Simulation summary

Within PBEsol, Na<sub>2</sub>HPS<sub>4</sub> [No. 8] is found to have a volume of the conventional unit cell of 355.7 Å³ and a number of atoms in the cell of 16.

Within r2SCAN, ZnFe<sub>3</sub> [No. 65] is found to have a volume of the conventional unit cell of 97.52 Å³, a number of atoms in the cell of 8 and a volume per atom of 12.19 Å³.

Ca<sub>4</sub>SiN<sub>4</sub> [No. 14] was studied in r2SCAN, where its unit cell volume equals 534.6 Å³ and its number of atoms in the cell equals 36.

Ti2HfCN2 [Imm2] was studied in PET-OMat-S (machine-learned potential), where its cell volume equals 127.4 Å³, its number of formula units Z equals 2 and its volume per atom equals 10.62 Å³.

TiSi<sub>2</sub>O<sub>6</sub> [No. 5] was studied in PBEsol, where its unit cell volume equals 265.5 Å³ and its number of atoms in the cell equals 18.

Li<sub>4</sub>SeS [No. 123] was studied in WC, where its cell volume equals 100.7 Å³, its number of formula units Z equals 1 and its volume per atom equals 16.78 Å³.

Within r2SCAN, BeSiAsP [No. 9] is found to have a conventional cell volume (Z = 4) of 284.3 Å³ and a volume per atom of 17.77 Å³.

Within r²SCAN+SOC, Al<sub>2</sub>Ru [No. 70] is found to have a volume of the unit cell (24 atoms) of 329.9 Å³.

Within BLYP, orthorhombic gadolinium orthoferrite is found to have a volume of the conventional unit cell of 242.0 Å³, a number of atoms in the cell of 20 and a volume per atom of 12.10 Å³.

manganese nickel nitride [No. 221] was studied in SevenNet-l3i5 (machine-learned potential), where its conventional cell volume equals 56.48 Å³, its number of atoms in the cell equals 5 and its volume per atom equals 11.30 Å³.

ZnCuO<sub>2</sub> [No. 156] was studied in PBEsol, where its unit-cell volume equals 46.11 Å³ and its number of formula units Z equals 1.

Within r2SCAN, Bi<sub>2</sub>KCsO<sub>4</sub> [No. 5] is found to have a volume of the unit cell of 357.8 Å³ and a number of formula units Z of 2.

SnGeSi<sub>2</sub>Te<sub>8</sub> [No. 143] was studied in r2SCAN, where its conventional cell volume (12 atoms) equals 596.2 Å³.

NpI4Cl [I4/m] was studied in r²SCAN+rVV10, where its unit cell volume equals 490.4 Å³ and its number of formula units Z equals 2.

ScMgSe<sub>2</sub>I [No. 119] was studied in LDA, where its volume of the conventional unit cell equals 280.3 Å³ and its number of formula units Z equals 2.

Within r2SCAN, PdRh2S4 [Fd-3m] is found to have a cell volume (Z = 8) of 972.2 Å³.

Sr2RuSnO6 [C2/m] was studied in MACE-MPA-0 (machine-learned potential), where its unit-cell volume equals 265.4 Å³, its number of formula units Z equals 2 and its volume per atom equals 13.27 Å³.

magnesium phosphide [No. 224] was studied in SevenNet-0 (machine-learned potential), where its unit cell volume equals 221.4 Å³ and its number of atoms in the cell equals 10.

Within HSE06+D3, AgAuGa2Te4 [I-4] is found to have a unit-cell volume of 462.4 Å³ and a number of formula units Z of 2.

TaZnAgO<sub>4</sub> [No. 82] was studied in PBEsol, where its unit cell volume equals 226.5 Å³ and its number of atoms in the cell equals 14.

Within PBE0, LiZnN [F-43m] is found to have a cell volume V (12 atoms) of 115.2 Å³.

Within r2SCAN, Ga<sub>2</sub>In<sub>5</sub>ZnPt<sub>8</sub> [No. 38] is found to have a unit cell volume of 533.9 Å³ and a number of atoms in the cell of 32.

γ-InSe [R3m] was studied in PET-OMat-S+D3(BJ) (machine-learned potential), where its cell volume V (hexagonal axes, Z = 6) equals 351.5 Å³ and its volume per atom equals 29.29 Å³.

Within r²SCAN0, ReRb<sub>3</sub>O<sub>5</sub> [No. 4] is found to have a unit-cell volume (18 atoms) of 389.3 Å³.

Within r2SCAN, InMnSrP [No. 129] is found to have a unit cell volume (Z = 2) of 200.5 Å³.

Within PET-OMAD-S (machine-learned potential), CuIn3Bi3 [Fmm2] (remark: doubtful: it relaxed to a cell whose proportions differ from the given one's by over 8%) is found to have a unit cell volume (28 atoms) of 710.8 Å³.

Within r²SCAN+U+rVV10, HoCrBr6 [C2] is found to have a cell volume V (Z = 2) of 481.8 Å³.

Ag<sub>2</sub>SbInTe<sub>4</sub> [No. 5] was studied in PBEsol (remark: doubtful: it relaxed to a cell whose proportions differ from the given one's by over 8%), where its volume of the conventional unit cell (16 atoms) equals 552.6 Å³.

Within r2SCAN, Sn<sub>2</sub>Fe<sub>4</sub>NbHf [No. 123] is found to have a unit-cell volume (Z = 1) of 122.0 Å³.

Within HSE06, PdPtRuNb [No. 47] is found to have a unit cell volume (Z = 1) of 59.32 Å³ and a volume per atom of 14.83 Å³.

Within LAK, Sn<sub>2</sub>CSi [No. 115] is found to have a cell volume V (Z = 1) of 88.70 Å³.

BeMgSi [No. 194] was studied in r2SCAN, where its unit cell volume (Z = 2) equals 92.94 Å³ and its volume per atom equals 15.49 Å³.